Simulation summary

[r2SCAN] La3NiAl3Sn2 (space group No. 189): reflectance trough wavelength = 530 nm, minimum reflectance of the dip = 49 %
[r2SCAN] Mg3NiIn (space group No. 12): unscreened Drude ħω_p = 4.93 eV, smallest eigenvalue of the unscreened plasma frequency tensor = 4.39 eV, lowest plasmon frequency = 11.43 eV, plasmonic quality factor −ε_1/ε_2 at 633 nm = 0.60, solar-weighted absorptance of an optically thick sample = 29 %, luminous transmittance T_lum for a 10 nm thin film = 21 %
[r2SCAN] KCuHF6 (space group No. 1): number of 3p electrons per potassium atom in filled states = 6.0, occupied K 3p band center relative to the valence band maximum = -9.08 eV, number of 3d electrons per copper atom in filled states = 8.5, occupied Cu 3d band center relative to the valence band maximum = -3.95 eV, number of 1s electrons per hydrogen atom in filled states = 0.3, occupied H 1s band center relative to the valence band maximum = -6.23 eV
[r2SCAN and r2SCAN+rVV10] CuInGeSe4 (space group No. 82): static dielectric constant = 11.1
[r2SCAN+rVV10 shifted to the HSE06 gap] Cs3TbEr2S6 (space group No. 12): refractive index at 589 nm normal to the ab plane = 2.23, refractive index for 589 nm light polarised parallel to the a-axis = 2.30, n_b(589 nm) = 2.30
[r2SCAN] BaCuAlP2 (space group Cmme): ΔE(VB1–VB2) = 0.31 eV
[r2SCAN+rVV10 shifted to the HSE06 gap] C16H20MnN6O8 (space group No. 2): long-wavelength refractive index = 1.78, electronic contribution to the dielectric constant = 3.16, real part of the complex refractive index at 589 nm = 1.82, long-wavelength birefringence = 0.408, refractive-index anisotropy at 589 nm = 0.457, V_d = 22
[HSE06 + SOC] chalcopyrite magnesium silicon diphosphide (space group No. 122), conduction electrons: S (900 K, doping 1e+18 cm⁻³) = -513 μV/K, S (900 K, doping 1e+19 cm⁻³) = -318 μV/K, S (900 K, doping 1e+20 cm⁻³) = -155 μV/K